We ran r²SCAN on Tl4Os7ThPr22 (Cmc21) and found that its unit-cell volume is 4023 Å³ and its number of atoms in the cell is 136.
We ran PET-OMat-S (machine-learned potential) on Bi2Na3K3 (P3m1) and found that its volume of the conventional unit cell is 310.8 Å³ and its number of atoms in the cell is 8.
We ran r²SCAN on Ta6ScGe (Pmma) and found that its cell volume V (Z = 4) is 589.1 Å³.
We ran r²SCAN on Nb3Mn (Cmmm) and found that its conventional cell volume is 129.6 Å³ and its number of formula units Z is 2.
When Bi2MnInO6 (P1) is calculated with r2SCAN+U, the unit cell volume (Z = 1) is 136.4 Å³.
When AlRuLa (C2/m) is calculated with r²SCAN, the cell volume V is 266.1 Å³ and the number of formula units Z is 4.
When YLaRb2O4 (P2/m) is calculated with LDA, the unit-cell volume is 139.0 Å³, the number of formula units Z is 1 and the volume per atom is 17.37 Å³.
We ran PET-OMat-S (machine-learned potential) on lautite (CuAsS) (Pnma) and found that its unit cell volume is 236.6 Å³, its number of formula units Z is 4 and its volume per atom is 19.72 Å³.
When In3Au12Sb (Fmm2) is calculated with PBEsol, the unit cell volume (64 atoms) is 1162 Å³ and the volume per atom is 18.15 Å³.
When InB4Sb5 (R3m) is calculated with LDA, the cell volume V (hexagonal axes) is 618.1 Å³ and the number of atoms in the cell is 30.
When MoN2Br2 (C2/m) is calculated with r²SCAN, the unit cell volume (Z = 4) is 456.6 Å³.
When BaSrHf2O6 (P4/mmm) is calculated with PET-OMAD-S+D3(BJ) (machine-learned potential), the volume of the conventional unit cell is 137.9 Å³ and the number of formula units Z is 1.